hexagonal ZrP [P63/mmc] by r2SCAN → bulk modulus 142 GPa
Nb5VPt2 [P-4m2] by r2SCAN → bulk modulus 210 GPa
Ir2Si3 [P63/mmc] by r2SCAN → bulk modulus 210 GPa
Ba2AgIn3 [Cm] by r2SCAN → bulk modulus 34 GPa
WMnP2 [P63/mmc] by r2SCAN → bulk modulus 150 GPa
InSb2Se [Cm] by r2SCAN+rVV10 → bulk modulus 33 GPa
Y2Ni3AuGe4 [P-4m2] by r2SCAN → bulk modulus 129 GPa
Ca2TiO4 [Fddd] by r2SCAN → bulk modulus 96 GPa